Computed values

Within r²SCAN+U, Fe4ZnF12 (C2/m) is found to have a net moment of 0.00 μB/formula unit.

Within r²SCAN+U, MnWO4 (P2/c) is found to have a net moment of 0.00 μB/formula unit.

Within r²SCAN+rVV10, Mo3InS3 (P6_3/m) is found to have a net moment of 0.00 μB/formula unit.

Cu10Ir7Ta3 (P4/mmm) was studied in GGA-PBE, where its net moment equals 0.00 μB/formula unit.

Within HSE, diruthenium trisilicide (I4/mmm) (remark: another spin order may be lower) is found to have a net moment of 1.59 μB/formula unit.

Within LDA, NbFeSe4 (P-6m2) (remark: another spin order may be lower) is found to have a net moment of 1.53 μB/formula unit.

Ac5GeTe4 (I4/m) was studied in GGA-PBEsol, where its net moment equals 0.00 μB/formula unit.

TlCdVO4 (Cc) was studied in LDA, where its net moment equals 0.00 μB/formula unit.